{"formula": "Ni5Al3 with 4 of 9 Al atoms replaced by Pb", "xc": "DFT (r2SCAN)", "remark": "it fails the test of stability", "relative formation volume [%]": -9.98, "energy of formation ΔEf [eV/atom]": -0.1650, "energy relative to competing phases [eV/atom]": 0.1886}
{"formula": "Ag3Sn", "xc": "DFT (r2SCAN)", "relative formation volume [%]": -5.20, "energy of formation ΔEf [kJ/mol]": -5.16, "energy relative to competing phases [kJ/mol]": -5.2, "tensile modulus [GPa]": 72.1, "inverse volume compressibility [GPa]": 89, "elastic shear modulus [GPa]": 26}
{"formula": "stoichiometric Pt3In2", "xc": "DFT (r2SCAN)", "relative formation volume [%]": -4.19, "energy of formation ΔEf [kJ/mol]": -281.0, "energy relative to competing phases [kJ/mol]": -29.0}
{"formula": "Ag9In4 co-doped with Fe (7 of 36 Ag sites) and Sb (6 of 16 In sites)", "xc": "DFT (r2SCAN)", "remark": "it fails the test of stability", "relative formation volume [%]": -6.34, "energy of formation ΔEf [eV/atom]": 0.0867, "energy relative to competing phases [eV/atom]": 0.16}
{"formula": "NiIn co-doped with Au (4 of 12 Ni sites) and Zn (6 of 12 In sites)", "xc": "DFT (r2SCAN)", "relative formation volume [%]": 1.75, "energy of formation ΔEf [eV/atom]": -0.196, "energy relative to competing phases [eV/atom]": 0.052}
{"formula": "Au3In with Ni on 7 of 18 Au sites", "xc": "DFT (r2SCAN)", "remark": "it fails the test of stability", "relative formation volume [%]": -8.65, "energy of formation ΔEf [eV/atom]": -0.0829, "energy relative to competing phases [eV/atom]": 0.055}
{"formula": "Cu9Al4 with 14 of 36 Cu atoms replaced by Pd", "xc": "DFT (r2SCAN)", "remark": "it fails the test of stability", "relative formation volume [%]": -3.76, "energy of formation ΔEf [eV/atom]": -0.463, "energy relative to competing phases [eV/atom]": 0.070}
{"formula": "Pt2Ga with 8 of 16 Pt atoms replaced by Cu", "xc": "DFT (r2SCAN)", "relative formation volume [%]": -10.0, "energy of formation ΔEf [eV/atom]": -0.408, "energy relative to competing phases [eV/atom]": 0.042}
{"formula": "NiIn co-doped with Fe (6 of 12 Ni sites) and Al (6 of 12 In sites)", "xc": "DFT (r2SCAN)", "remark": "it fails the test of stability", "relative formation volume [%]": 0.37, "energy of formation ΔEf [eV/atom]": -0.1438, "energy relative to competing phases [eV/atom]": 0.1944}
{"formula": "Cu9In4 co-doped with Ag (18 of 36 Cu sites) and Zn (8 of 16 In sites)", "xc": "DFT (r2SCAN)", "remark": "it fails the test of stability", "relative formation volume [%]": -3.42, "energy of formation ΔEf [eV/atom]": -0.00943, "energy relative to competing phases [eV/atom]": 0.052}
{"formula": "Ag3Sn co-doped with Pt (4 of 18 Ag sites) and Sb (1 of 6 Sn sites)", "xc": "DFT (r2SCAN)", "remark": "it fails the test of stability", "relative formation volume [%]": -6.53, "energy of formation ΔEf [eV/atom]": -0.118, "energy relative to competing phases [eV/atom]": 0.12}
{"formula": "CuSn with Zn on 5 of 10 Sn sites", "xc": "DFT (r2SCAN)", "remark": "it fails the test of stability", "relative formation volume [%]": -0.86, "energy of formation ΔEf [eV/atom]": 0.0428, "energy relative to competing phases [eV/atom]": 0.1227}
{"formula": "Pd2Sn with 8 of 16 Pd atoms replaced by Cu", "xc": "DFT (r2SCAN)", "remark": "it fails the test of stability", "relative formation volume [%]": -10.60, "energy of formation ΔEf [eV/atom]": -0.2647, "energy relative to competing phases [eV/atom]": 0.1186}
{"formula": "Ag3Sb with 1 of 6 Sb atoms replaced by Bi", "xc": "DFT (r2SCAN)", "relative formation volume [%]": -6.82, "energy of formation ΔEf [eV/atom]": 0.0519, "energy relative to competing phases [eV/atom]": 0.052}
{"formula": "CuGa2 with 3 of 14 Ga atoms replaced by Bi", "xc": "DFT (r2SCAN)", "remark": "it fails the test of stability", "relative formation volume [%]": -6.50, "energy of formation ΔEf [eV/atom]": 0.0358, "energy relative to competing phases [eV/atom]": 0.10}
{"formula": "Pd3Pb co-doped with Fe (2 of 15 Pd sites) and Sn (1 of 5 Pb sites)", "xc": "DFT (r2SCAN)", "remark": "it fails the test of stability", "relative formation volume [%]": -10.2, "energy of formation ΔEf [eV/atom]": -0.254, "energy relative to competing phases [eV/atom]": 0.078}